Q: What does r²SCAN+U+rVV10 give for CeNiCl6 [P-31m]?
A: The heat of formation is -1.68 eV per atom.

Task: estimate the PBEsol result for Ag2Mg2In2TeSe5 [P1].
Answer: heat of formation -0.58 eV per atom

Task: estimate the PBEsol result for Mn2Fe5Pd [P4mm].
Answer: heat of formation 0.07 eV per atom

Q: What does rev-vdW-DF2 give for MoSSe [Pnnm]?
A: The heat of formation is -0.86 eV per atom.